Simulation summary

Calculations on Fe4Ru8Ga3Ge (R-3m, No. 166) with DFT (r2SCAN) yield a field gradient Vzz (Ge) of -0.18 ×10²¹ V/m², a field gradient's asymmetry (Ge) of 0.00, a quadrupole coupling size (Ge) of 0.832 MHz and a highest NQR line (Ge) of 0.139 MHz.
With DFT (r2SCAN), we obtain for FeAs3 (P2_1/c, No. 14) a volume of 17.6 Å³ per atom.
Calculations on the ZrN/InP(100) contact with r2SCAN with HSE06 band edges (remark: this method failed a lab check: a barrier's change between two contacts on one III–V crystal; this method failed a lab check: a barrier's change between two nitrides or other such compounds on Si or Ge) yield an electron barrier of 0.374 eV and a hole barrier of 0.962 eV.
With DFT (r2SCAN), we obtain for V5Ru6Sb (C2/m, No. 12) a states at Fermi level with spin-orbit coupling of 0.44 per eV per atom.
With DFT (r2SCAN), we obtain for SrCa3Cu (P2_1/m, No. 11) (remark: metallic, and in good metals electrons carry most of the heat) a bulk over shear modulus of 2.41, a longitudinal sound speed of 3.28 km/s, a transverse sound speed of 1.69 km/s, a mean sound speed of 1.90 km/s, a Debye temperature of 167 K and a minimum lattice thermal conductivity of 0.32 W/(m K).
Calculations on PdAgSb4 (P2_1/c, No. 14) with DFT (r2SCAN) yield a permittivity at 633 nm (ε1) of -5.8 and a permittivity at 633 nm (ε2) of 29.
With r2SCAN+rVV10, we obtain for vacancy-ordered double perovskite Rb2TeCl6 (Fm-3m) a distance to the next valence band of 1.00 eV.
With HSE06 + SOC, we obtain for electron carriers in SiAsS (P-1, No. 2) a Seebeck coefficient at 600 K (doping 1e+18 per cm³) of -607 μV/K, a Seebeck coefficient at 600 K (doping 1e+19 per cm³) of -409 μV/K, a Seebeck coefficient at 600 K (doping 1e+20 per cm³) of -218 μV/K and a Seebeck coefficient at 600 K (doping 1e+21 per cm³) of -77 μV/K.
With DFT (r2SCAN), we obtain for CaMg9Zn3 (C2/m, No. 12) a resistivity times mean free path along worst axis of 17.5 ×10⁻¹⁶ Ω m².
Experiment gives CuI (F-43m) an electron mass of 0.3 m_e (from emission band temperature shift, exciton-electron collision emission) and an electron mass of 0.33 m_e (from emission band temperature shift, exciton-electron collision emission). Calculations on CuI (P4/nmm) with r2SCAN+rVV10 yield an electron mass (in the ab plane) of 0.23 m_e and an electron mass (along c) of 0.25 m_e.
As measured, Tl3PS4 (Pnma) has a band gap of 2.0 eV (from S K emission and absorption edges, error 0.2 eV, X-ray emission and absorption). With hybrid DFT (HSE06), we obtain for Tl3PS4 (Pnma, No. 62) (lattice parameters and atomic positions from r2SCAN+rVV10) a theoretical band gap of 2.64 eV.
Calculations on a Mg-for-Cu substitution in Cu2HgSiTe2S2 (C2, No. 5) (at the allowed chemical potentials that minimize its formation energy) with r2SCAN with HSE06 band edges yield a formation energy with Fermi level in mid gap of 0.83 eV.